First-principles data

According to PET-MAD-S 1.6 (machine-learned potential), BiAgRbCs in No. 40 (remark: without LO-TO splitting) has a highest zone-center phonon frequency of 163 cm⁻¹.
At the HSE12s level, GaVF<sub>6</sub> in No. 148 ((0001) in-plane biaxial strain of +0.75%) shows a volume of 12.9 Å³ per atom.
According to r2SCAN with spin–orbit coupling, In<sub>2</sub>ZnTeSe<sub>3</sub> in No. 1 has a undoped carriers of each sign (600 K) of 1.5e+14 per cm³ and a undoped carriers of each sign (900 K) of 1.5e+16 per cm³.
According to DFT (r2SCAN), CoHoC<sub>2</sub> in No. 38 has a plasma frequency of 2.22 eV, a rms Fermi velocity of 2.52 ×10⁵ m/s, a resistivity times mean free path of 27.2 ×10⁻¹⁶ Ω m², a lowest plasma frequency of 2.04 eV, a highest plasma frequency of 2.46 eV and a resistivity times mean free path along best axis of 20.5 ×10⁻¹⁶ Ω m².
At the r2SCAN+DMFT at 600 K with a fixed double counting level, SnFe<sub>2</sub>VTaSb in No. 115 (double counting: fixed, bands: r2scan, kelvin: 600) shows a magnetic ions' share of the states at the poorer edge of the gap by DMFT, taken as 0 if there is no gap or a wide band sets it of 0.00 %.
At the r2SCAN+rVV10 level, H<sub>4</sub>N<sub>2</sub>SO<sub>2</sub> in No. 43 shows a gap slope with pressure of 106 meV/GPa, a calculated gap slope with log volume of -2.27 eV, a calculated least direct gap slope with log volume of -2.31 eV and a hydrostatic bulk modulus of 21.5 GPa.
At the DFT (r2SCAN) level, Zn<sub>7</sub>MgSr<sub>2</sub> in No. 115 shows a mean Bader basin volume (Sr) of 19.7 Å³, a mean Bader basin volume (Mg) of 8.8 Å³ and a mean Bader basin volume (Zn) of 23.0 Å³.
According to DFT (r2SCAN), Pd<sub>5</sub>MgP in No. 123 has a formation energy of -0.61 eV per atom.